We ran Meep, on r²SCAN on Sr3Bi2O (space group Pbam) and found that its extinction ratio of the wire-grid polariser at a wavelength of 193 nm is 12.9 dB and its 193 nm transmittance as a wire-grid polarizer is 25 %.

When zinc-blende MnTe is calculated with Meep, on r²SCAN+rVV10 with the gap of HSE06, the extinction ratio of the wire-grid polariser at a wavelength of 193 nm is 36.1 dB and the 193 nm transmittance as a wire-grid polarizer is 25 %.